First-principles data

Bi2OS2 (P4/nmm), Bi on S's site, site 2c at 0.25 0.25 0.39, in the growth that favours it most; r²SCAN+rVV10 with HSE06 band edges (remark: further charges may be stable); formation energy with Fermi level at valence band top (charge 0) 2.11 eV; formation energy with Fermi level at valence band top (charge -1) 2.77 eV
Pb₄O₈BP (P2₁/c), F substituting for O, crystallographic site 4e at (0.21, 0.72, 0.16), synthesis conditions most favoring the defect; r²SCAN with HSE06 band edges (remark: further charges may be stable); formation energy with Fermi level at valence band top (charge +1) -1.98 eV; formation energy with Fermi level at valence band top (charge -1) 3.80 eV
InGeTe3 (R-3), F on Te's site, in the growth that favours it most; r²SCAN+rVV10 with HSE06 band edges; formation energy with Fermi level at valence band top (charge +1) 0.38 eV; formation energy with Fermi level at valence band top (charge -1) 1.73 eV
ferroelectric lithium metatantalate, C substituting for O, at the chemical potential limit most favorable to the defect; r²SCAN with HSE06 band edges (remark: further charges may be stable); formation energy with Fermi level at valence band top (charge +4) -8.91 eV; formation energy with Fermi level at valence band top (charge +3) -5.22 eV; formation energy with Fermi level at valence band top (charge +2) -1.81 eV; formation energy with Fermi level at valence band top (charge 0) 5.09 eV; formation energy with Fermi level at valence band top (charge -1) 8.12 eV; formation energy with Fermi level at valence band top (charge -2) 11.51 eV
NaRbS (P4/nmm), Ca substituting for Na, at the chemical potential limit most favorable to the defect; r²SCAN+rVV10 with HSE06 band edges (remark: further charges may be stable); formation energy with Fermi level at valence band top (charge +1) -2.04 eV; formation energy with Fermi level at valence band top (charge 0) 1.35 eV
AgHg2BS4 (Pmn21), Be on B's site, in the growth that favours it most; r²SCAN with HSE06 band edges; formation energy with Fermi level at valence band top (charge +3) 1.38 eV; formation energy with Fermi level at valence band top (charge +2) 0.91 eV; formation energy with Fermi level at valence band top (charge +1) 0.60 eV; formation energy with Fermi level at valence band top (charge -1) 1.39 eV
BaP₃ (C2/m), O substituting for P, Wyckoff position 8j (0.08, 0.27, 0.71), chemical potential limit giving the lowest defect formation energy; r²SCAN+rVV10 with HSE06 band edges (remark: further charges may be stable); formation energy with Fermi level at valence band top (charge +1) 1.80 eV; formation energy with Fermi level at valence band top (charge -1) 3.27 eV
Ba₂CaB₂O₆ (C2/m), Ca antisite on the Ba site, at the chemical potential limit most favorable to the defect; r²SCAN with HSE06 band edges; formation energy with Fermi level at valence band top (charge +1) -0.28 eV; formation energy with Fermi level at valence band top (charge 0) 0.67 eV; formation energy with Fermi level at valence band top (charge -1) 6.44 eV; formation energy with Fermi level at valence band top (charge -2) 11.43 eV
Ga₄Y₂Sr₆O₁₅ (C2), Si substituting for Ga, growth environment most conducive to this defect, lattice site 4c (0.01, 0.51, 0.23); r²SCAN with HSE06 band edges (remark: further charges may be stable); formation energy with Fermi level at valence band top (charge +1) -3.17 eV
SbAsSe₃ (Pnma), As-site vacancy, at the chemical potential limit most favorable to the defect; r²SCAN+rVV10 with HSE06 band edges; formation energy with Fermi level at valence band top (charge +1) 0.56 eV; formation energy with Fermi level at valence band top (charge 0) 1.35 eV; formation energy with Fermi level at valence band top (charge -1) 1.53 eV; formation energy with Fermi level at valence band top (charge -2) 2.08 eV; formation energy with Fermi level at valence band top (charge -3) 2.15 eV
Li2O (Pnma), N on O's site, in the growth that favours it most; r²SCAN with HSE06 band edges; formation energy with Fermi level at valence band top (charge +3) -0.68 eV; formation energy with Fermi level at valence band top (charge +2) -0.77 eV; formation energy with Fermi level at valence band top (charge +1) 0.05 eV; formation energy with Fermi level at valence band top (charge 0) 1.42 eV; formation energy with Fermi level at valence band top (charge -1) 4.10 eV
orthorhombic palladium disulfide, F substituting for S, at the chemical potential limit most favorable to the defect; r²SCAN+rVV10 with HSE06 band edges; formation energy with Fermi level at valence band top (charge -1) 1.77 eV; formation energy with Fermi level at valence band top (charge -2) 3.17 eV